Computed values

compound	space group	case	theory	remark	result
beta-GaSe	-	Se-site I (I_{Se})	r²SCAN+rVV10 with HSE06 band edges	-	emission width at 300 K (hole capture at charge 0) 0.46 eV
chalcopyrite GeP2Zn	I-42d, #122	vacant Ge site (Vac_{Ge})	r²SCAN with HSE06 band edges	further charges may be stable	emission width at 300 K (electron capture at charge +1) 0.33 eV
Ba2MgMoO6	Fm-3m	La on Ba's site	r²SCAN with HSE06 band edges	further charges may be stable	emission width at 300 K (hole capture at charge 0) 0.63 eV
KNaTe	Pnma, #62	H in an interstitial position (H_{i})	r²SCAN+rVV10 with HSE06 band edges	-	emission width at 300 K (hole capture at charge -1) 0.46 eV
B2Ca2O7Si	P-42_1m, #113	O-site F (F_{O}), site 4e at 0.36 0.86 0.75	r²SCAN with HSE06 band edges	-	emission width at 300 K (hole capture at charge -1) 1.14 eV
AgNbRb2S4	Fddd, #70	Nb-site Fe (Fe_{Nb})	r²SCAN+rVV10 with HSE06 band edges	-	emission width at 300 K (electron capture at charge 0) 0.39 eV
Cd4Te5Zn	R3m, #160	H in an interstitial position (H_{i})	r²SCAN+rVV10 with HSE06 band edges	-	emission width at 300 K (electron capture at charge 0) 0.42 eV
MgZnSeS	P3m1	Li on Mg's site	r²SCAN with HSE06 band edges	further charges may be stable	emission width at 300 K (electron capture at charge 0) 0.40 eV
As2IrRhTi2	Pm, #6	As-site N (N_{As}), site 1b at 0.12 0.5 0.88	r²SCAN with HSE06 band edges	-	emission width at 300 K (hole capture at charge -1) 0.36 eV
wolframite-type NbO4Sc	P2/c, #13	O-site Cl (Cl_{O}), site 4g at 0.24 0.11 0.59	HSE06 hybrid DFT	further charges may be stable	emission width at 300 K (hole capture at charge 0) 0.68 eV
In2Li2Se6Si	Cc, #9	In-site Sn (Sn_{In}), site 4a at 0.02 0.4 0.31	r²SCAN+rVV10 with HSE06 band edges	-	emission width at 300 K (hole capture at charge 0) 0.42 eV
4H-CSi	-	C-site Cu (Cu_{C}), site 2a at 0 0 0.19	r²SCAN with HSE06 band edges	further charges may be stable	emission width at 300 K (electron capture at charge +2) 0.45 eV
CrVO4-type InPO4	Cmcm	F on O's site, site 8f at 0 0.25 0.06	r²SCAN with HSE06 band edges	further charges may be stable	emission width at 300 K (hole capture at charge 0) 0.81 eV
BaClO2Sb	Cmcm, #63	vacant O site (Vac_{O})	r²SCAN with HSE06 band edges	further charges may be stable	emission width at 300 K (electron capture at charge +2) 0.64 eV
GaO6Sr2Ta	I4/m, #87	antisite Ga on the Ta sublattice (Ga_{Ta})	r²SCAN with HSE06 band edges	-	emission width at 300 K (electron capture at charge -1) 0.62 eV
K2O3Te	P-3, #147	Te-site Nb (Nb_{Te})	r²SCAN with HSE06 band edges	-	emission width at 300 K (hole capture at charge 0) 0.93 eV
MgS4Zn3	P-43m, #215	Zn-site Li (Li_{Zn})	r²SCAN with HSE06 band edges	further charges may be stable	emission width at 300 K (electron capture at charge 0) 0.44 eV
AlO4V	P-1, #2	vacant O site (Va_{O}), site 2i at 0.16 0.37 0.67	r²SCAN with HSE06 band edges	further charges may be stable	emission width at 300 K (electron capture at charge +2) 0.66 eV
Si	-	Fe in an interstitial position (Fe_{i})	r²SCAN with HSE06 band edges	-	emission width at 300 K (electron capture at charge +1) 0.18 eV
wurtzite-derived Mg2N3P	-	Mg-site Cu (Cu_{Mg})	r²SCAN with HSE06 band edges	-	emission width at 300 K (electron capture at charge 0) 0.57 eV
Cl3I	P2_1/c, #14	Cl-site O (O_{Cl}), site 4e at 0.25 0.75 0.3	r²SCAN+rVV10 with HSE06 band edges	-	emission width at 300 K (electron capture at charge 0) 0.51 eV
Ag2O3S	P2_1/c, #14	O-site N (N_{O}), site 4e at 0.16 0.62 0.13	r²SCAN with HSE06 band edges	-	emission width at 300 K (electron capture at charge 0) 0.37 eV
Na3O3Sb	I-43m, #217	vacant O site (Vac_{O})	r²SCAN with HSE06 band edges	further charges may be stable	emission width at 300 K (electron capture at charge +1) 0.45 eV
Pt2Se3Tl	P-3m1, #164	Se-site N (N_{Se})	r²SCAN with HSE06 band edges	-	emission width at 300 K (hole capture at charge -1) 0.26 eV
In2S4Sr	Fddd, #70	In-site Mg (Mg_{In}), site 32h at 0.09 0 0.95	r²SCAN+rVV10 with HSE06 band edges	further charges may be stable	emission width at 300 K (electron capture at charge 0) 0.49 eV
defect chalcopyrite Al2Te4Zn	-	Zn-site vanadium	r²SCAN+rVV10 with HSE06 band edges	further charges may be stable	emission width at 300 K (electron capture at charge +1) 0.28 eV
B5Lu3O12	Pmna, #53	Lu-site Mg (Mg_{Lu}), site 8i at 0.14 0.0 0.31	r²SCAN with HSE06 band edges	further charges may be stable	emission width at 300 K (electron capture at charge 0) 0.85 eV
MgSe2Zn	Pmn2_1, #31	Zn-site Li (Li_{Zn})	r²SCAN+rVV10 with HSE06 band edges	further charges may be stable	emission width at 300 K (electron capture at charge 0) 0.40 eV
RbYO2	R-3m	Mg on Y's site	r²SCAN with HSE06 band edges	-	emission width at 300 K (electron capture at charge 0) 0.67 eV
MgN5O2P3Sr	P2_1/c, #14	Mg-site Mn (Mn_{Mg})	r²SCAN with HSE06 band edges	-	emission width at 300 K (electron capture at charge +1) 0.74 eV